| formula | symmetry | method | computed band gap [eV] |
|---|---|---|---|
| HfZrVS6 | R3 | HSE12s | 0.00 |
| ordered Ga0.25Al0.75As0.75Sb0.25 | P3m1 | HSE06 hybrid DFT | 0.89 |
| Sr3Ag4Ge2 | C2/m | r2SCAN meta-GGA | 0.00 |
| Ba2CaIn2P4 | C2/m | HSE06 hybrid DFT | 1.14 |
| YAgTe2 | P2/m | HSE06 hybrid DFT | 1.15 |
| ordered Na1.5Li0.5NpSe3 | C2/m | HSE06 hybrid DFT | 2.21 |
| Sn3Zn2SeSTe3 | Cm | HSE06 hybrid DFT | 0.86 |
| ordered In0.4Al0.6As | I-4m2 | revPBE0 | 2.43 |